Calculated properties

compound  symmetry  case  functional  remark  result
chalcopyrite AgInSe2  I-42d  Sr on Ag's site, in the growth that favours it most  r²SCAN+rVV10 with HSE06 band edges  further charges may be stable  charge-state +1 formation energy (EF at the VB maximum) 0.57 eV; charge-state 0 formation energy (EF at the VB maximum) 1.49 eV
Cd4BeS5 (cadmium beryllium sulfide)  I-4  Cd on the S site, at (0.08, 0.82, 0.79), Wyckoff 8g, synthesis conditions most conducive to this defect  r²SCAN with HSE06 band edges  -  charge-state +2 formation energy (EF at the VB maximum) -1.21 eV
AgScP2S6  P-31c  F dopant on a S site, at the allowed chemical potentials that minimize its formation energy  r²SCAN+rVV10 with HSE06 band edges  -  charge-state -1 formation energy (EF at the VB maximum) 2.94 eV
K2AgSb (potassium silver antimonide)  Cmcm  Sr dopant on an Ag site, at the allowed chemical potentials that minimize its formation energy  r²SCAN+rVV10 with HSE06 band edges  further charges may be stable  charge-state +1 formation energy (EF at the VB maximum) 0.64 eV; charge-state -1 formation energy (EF at the VB maximum) 3.97 eV